First-principles data

| compound | symmetry | system | functional | result |
|---|---|---|---|---|
| Ag3Al2GaS6 | P31m | - | DFT (PBEsol) | mean high-frequency relative permittivity 8.920; polarization-averaged long-wavelength refractive index 2.987 |
| VAu4 (110) | I4/m, tetragonal | Au-terminated, with Au and V beneath | r2SCAN meta-GGA | E_surf 1.22 J/m2 |
| Pt2Sn | I4/mmm, tetragonal | - | r2SCAN+SOC | D(E) averaged from about 0.2 eV below to about 0.2 eV above EF 0.341 states/eV per atom; mean Fermi velocity ⟨vF⟩ 10.22 10⁵ m/s |
| Ca2Fe(PO4)2·4H2O | P-1, triclinic | - | r2SCAN+U | electric field gradient Vzz at Ca -2.34 ×10²¹ V/m²; calcium electric field gradient (EFG) asymmetry parameter 0.94; magnitude of the Ca quadrupole coupling constant 2.31 MHz; position of the highest-frequency peak in the calcium NQR spectrum 0.448 MHz; electric field gradient Vzz at Fe 14.5 ×10²¹ V/m²; iron electric field gradient (EFG) asymmetry parameter 0.09 |